Simulation summary

r2SCAN+rVV10 run on Rb3CuO2I (space group Fmmm) finished: cell volume V = 1484 Å³, number of formula units Z = 8, volume per atom = 26.50 Å³
r2SCAN+rVV10 run on B1 rubidium chloride finished: cell volume V (Z = 4) = 280.6 Å³
DFT (r2SCAN) run on MnCu4In (space group F-43m) finished: cell volume V = 330.4 Å³, number of formula units Z = 4
DFT (PBEsol) run on PbTiTa2Se8 (space group Cm) finished: cell volume V (Z = 2) = 636.6 Å³, volume per atom = 26.52 Å³